[r²SCAN] ScVGe (001) in No. 139 (remark: on (001), next to Ge and Sc): r²SCAN barrier height ΔE‡ for dissociating adsorbed H2 = 0.86 eV, H2 dissociation barrier starting from the gas-phase molecule at the r2SCAN level = 0.725 eV, DFT-r2SCAN transition-state energy for bond cleavage in H2 = 0.73 eV